Simulation summary

Compound; Space group; Case; Functional; Result
CaSc2O4; Fd-3m; point defect O_i; HSE; "donor level (+/0) above Ev 0.77 eV; donor level (+/0) below Ec 4.81 eV; transition level (0/2−) above Ev 2.94 eV; transition level (0/2−) below Ec 2.63 eV"
ZrGeMoO6; P42nm; -; r2SCAN+U; heat of formation -2.52 eV atom⁻¹
NbFe4Sn; F-43m; -; r²SCAN; "Nb 4d orbital occupancy per atom 4.4; DOS-weighted average of E − EF over occupied Nb 4d states -2.53 eV; Fe 3d orbital occupancy per atom 6.8; DOS-weighted average of E − EF over occupied Fe 3d states -2.53 eV; Sn 5s orbital occupancy per atom 1.3; DOS-weighted average of E − EF over occupied Sn 5s states -8.63 eV"
HfNiAl2; P4/mmm; -; r²SCAN; "R(450 nm) 47 %; R(550 nm) 53 %; R(633 nm) 53 %; R(650 nm) 53 %"
ZnBeSe2; P-4m2; n-type carriers; r2SCAN + SOC; "(S²σ/τ)_max at T = 300 K 12 ×10¹⁰ W/(m K² s); (S²σ/τ)_max at T = 600 K 43 ×10¹⁰ W/(m K² s); (S²σ/τ)_max at T = 900 K 86 ×10¹⁰ W/(m K² s)"
TiSi2 on Si(001), with segregated Ag; -; -; r²SCAN; specific interfacial energy 1.53 J/m2
SrPdPt3B; P6/mmm; -; r²SCAN; "plasma energy ħω_p 3.93 eV; rms band velocity at the Fermi level 5.02 ×10⁵ m/s; product of electrical resistivity ρ and carrier mean free path λ 17.7 ×10⁻¹⁶ Ω m²; lowest free-carrier plasma energy 3.86 eV; highest plasma frequency ωp in any direction 4.08 eV; figure of merit ρλ along the optimal transport axis 17.2 ×10⁻¹⁶ Ω m²"
Rb2Cu3CoF12; P-1; -; r2SCAN+U; μ0M 0.089 T